Cs₂ZnGeS₄ in Fddd / r²SCAN+rVV10 / closest Ge–S contact distance 2.22 Å / closest Zn–S contact distance 2.35 Å / closest Cs–S contact distance 3.59 Å
ZnTiSn(PO₄)₃ in R3c / r²SCAN+U / average partial charge on zinc by Bader partitioning 1.48 e / average partial charge on titanium by Bader partitioning 2.16 e / average partial charge on tin by Bader partitioning 2.76 e / average partial charge on phosphorus by Bader partitioning 3.91 e / average partial charge on oxygen by Bader partitioning -1.51 e
ZrTa₂Mo in P4/mmm / EAM (force field) (remark: doubtful: it relaxed to a cell whose proportions differ from the given one's by over 8%) / frequency of the lowest Γ-point optical mode (negative values denote imaginary frequencies) 102.6 cm-1
LiSi2P3 in Imm2 / rev-vdW-DF2 / me* 0.32 m_e
C₁₈H₂₄CuN₁₂O₁₀V₂ in P-1 / r²SCAN+rVV10 shifted to the HSE06 gap / optical absorption edge at 1 μm⁻¹ (direct transitions only) 4.31 eV / calculated excess of the optical onset over the energy gap 0.05 eV / optical absorption edge at 10 μm⁻¹ (direct transitions only) 5.24 eV / absorption coefficient at 589 nm from direct transitions 0.00 per μm / η_max of an ideal 0.5 μm thick solar cell (direct transitions only) 0.0 %
B in place of Ge or Si at the interface of CoSi2(001) on Si0.5Ge0.5(001), 1.62×10¹⁴ per cm² / hybrid DFT (HSE06) (remark: another sort of site lies lower; the contact is strongly strained; an idealized interface; the same calculation in r2SCAN failed its lab check) / site energy when replacing silicon in the interior of Si₀.₅Ge₀.₅, with the main interface site taken as zero 0.97 eV / relative energy ΔE at the substitutional Si site in the third atomic layer of Si₀.₅Ge₀.₅ (main interface site taken as zero) 0.72 eV / energy of the Ge-site substitutional defect in the first atomic layer on the Si₀.₅Ge₀.₅ side, relative to the primary interface site 0.13 eV / energy of the Si-site substitutional defect in the first atomic layer on the CoSi₂ side, relative to the primary interface site 0.00 eV / site energy when replacing silicon in the interior of CoSi₂, with the main interface site taken as zero 1.73 eV
cobalt metaphosphate (CoP₂O₆) in C2/c / r²SCAN+U shifted to the HSE06 gap / principal refractive index at 589 nm (axis inclined 8° to c) 1.65 / nb(589 nm) 1.68 / refractive index at 589 nm nearly normal to the bc plane 1.69
Y₂MnSn₂ in C2/m / DFT (r2SCAN) / occupation n_4d per Y atom 2.1 / occupied Y 4d band center relative to the Fermi level -2.03 eV / occupation n_3d per Mn atom 5.5 / occupied Mn 3d band center relative to the Fermi level -3.36 eV / occupation n_5s per Sn atom 1.4 / occupied Sn 5s band center relative to the Fermi level -7.97 eV
Ta2NiRuSn2 in I-42d / DFT (r2SCAN) / K/μ 2.15 / longitudinal acoustic velocity 4.98 km s⁻¹ / speed of sound (transverse waves) 2.67 km s⁻¹ / Debye velocity 2.98 km s⁻¹ / θ_Debye 335 K / lower limit of lattice thermal conductivity 0.82 W/mK
Ba₂AlO₃F in P4/nmm / DFT (r2SCAN) / DOS effective mass md* of the conduction band 0.62 m_e / conduction band effective density of states Nc at 300 K 1.2e+19 cm⁻³ / splitting between the lowest and second-lowest conduction bands 0.43 eV / effective mass of holes 1.5 m_e / hole DOS effective mass 3.2 m_e / Nv at 300 K 1.4e+20 cm⁻³
Sr₄V₃O₁₀ in Immm / hybrid DFT (HSE06) / size of the largest magnetic moment inside any vanadium atomic sphere 0.79 μB
LaHfAs₂ in R-3m / DFT (r2SCAN) / formation enthalpy -1.48 eV/atom
HfTaTi₂Se₈ in Cm, neutral interstitial Se, calculated in a cell of 36 atoms / r²SCAN+D3(BJ) / max. displacement of host atoms 1.189 Å
NbIBrCl₂ in Immm / r²SCAN+rVV10 / unsigned quadrupole coupling constant (QCC) of I 516 MHz / highest I NQR frequency 155 MHz / Vzz at the Br nucleus -22.8 ×10²¹ V/m² / ηQ(Br) 0.59 / unsigned quadrupole coupling constant (QCC) of Br 170 MHz / highest Br NQR frequency 90.0 MHz
Ca₂Pt₄AlSi₃ in P-4m2 / DFT (r2SCAN) / occupation n_5d per Pt atom 9.1 / occupied Pt 5d band center relative to the Fermi level -4.29 eV / occupation n_3p per Al atom 2.3 / occupied Al 3p band center relative to the Fermi level -3.92 eV / occupation n_3p per Si atom 3.1 / occupied Si 3p band center relative to the Fermi level -4.06 eV
P63/mmc V2AlC(0001) on I41/a SrAu2O4(110) / r²SCAN+rVV10 (remark: this method failed a lab check: work of separation) / interface separation energy 6.09 J/m2
CaMgAu4 in C2/m / DFT (r2SCAN) / volume per atom 19.7 Å^3/atom
AuCuZn₂ in Pmmn, -0.8% isotropic strain within the (001) plane / DFT (PBEsol) (remark: without LO-TO splitting) / top zone-centre optical mode 210 cm-1
Sr6S5Se in C2/m, (010) surface, 19.1 Å film / DFT (r2SCAN) / E_vac − E_VBM 4.21 eV
Ca₂ThPuN₄ in P2/m / DFT (r2SCAN) / occupation n_6d per Th atom 1.8 / Th 6d-band center vs. VBM (occupied states) -2.50 eV / occupation n_5f per Th atom 0.7 / Th 5f-band center vs. VBM (occupied states) -1.68 eV / occupation n_6d per Pu atom 1.7 / Pu 6d-band center vs. VBM (occupied states) -2.56 eV
Pd₄Au₃Sn₂ in C2/m / DFT (r2SCAN) / g(EF) 0.29 per eV per atom
Al13AsP10S3 in P3, Si on P's site / r²SCAN+rVV10, against HSE06's band edges / dopant acceptor ionization energy EA − EV 0.87 eV / min(ET − EV, EC − ET) for the deepest defect level 0.87 eV
Mg₄Sn₅ in I4/mmm / DFT (r2SCAN) / resistivity × MFP, worst axis 11.7 ×10⁻¹⁶ Ω m²
IGZO (InGaZnO₄) in P2/m, antisite Zn on the Ga sublattice paired with N at the O position, ordered alloy phase / hybrid DFT (HSE06) (remark: the host may rearrange around N_O–Zn_Ga(+4); N_O–Zn_Ga(+4) may not be converged; N_O(+4) may not be converged) / binding energy ((N_O–Zn_Ga)•••• formed from N_O•••• + Zn_Ga×, energy released on pairing) 1.70 eV
ordered Sr₀.₅Ca₀.₅CuO₂ in Amm2 / DFT (r2SCAN) / 11 component of the elastic stiffness tensor in Voigt notation 263 GPa / 12 component of the elastic stiffness tensor in Voigt notation 34.0 GPa / 13 component of the elastic stiffness tensor in Voigt notation 117 GPa / 22 component of the elastic stiffness tensor in Voigt notation 123 GPa / 23 component of the elastic stiffness tensor in Voigt notation 57.5 GPa / 33 component of the elastic stiffness tensor in Voigt notation 270 GPa
BaCaZnP2 in Cmc21 / r²SCAN and r²SCAN+rVV10 (remark: signs depend on the cell's orientation) / clamped-ion electro-optic coefficient r33 1.43 pm/V / clamped-ion electro-optic coefficient r13 -0.04 pm/V / clamped-ion electro-optic coefficient r51 -0.04 pm/V / clamped-ion electro-optic coefficient r42 0.30 pm/V / clamped-ion electro-optic coefficient r23 0.29 pm/V
TiNi₄Rh in F-43m / DFT (r2SCAN) / spectral position of the reflectivity minimum 470 nm / reflectance R(λ_dip) 62 %
BiInF6 in R-3 / DFT (r2SCAN) / energy above the ground-state hull 52 meV/atom / cohesive energy of the solid 3.90 eV/atom / theoretical density 5.37 g/cm³ / ΔHf (incl. SOC) -2.577 eV/atom
LaTiAsO2 in Cmcm / HSE06 with spin–orbit coupling / intrinsic Seebeck coefficient at 300 K -50 uV/K / intrinsic Seebeck coefficient at 600 K -21 uV/K / intrinsic Seebeck coefficient at 900 K -5 uV/K
Ac₄O₄(PO₄)Cl in Pmn2₁ / DFT (r2SCAN) / occupation n_2p per O atom 4.8 / O 2p-band center vs. VBM (occupied states) -1.76 eV / occupation n_3p per Cl atom 5.4 / Cl 3p-band center vs. VBM (occupied states) -1.96 eV
titanite-type CaGe₂O₅ in C2/c / hybrid DFT (HSE06) / calculated smallest valence-to-conduction band gap at the same k-point 4.635 eV
NaBeVO4 in I-4 / r²SCAN with spin–orbit coupling / r2SCAN+SOC band gap 4.03 eV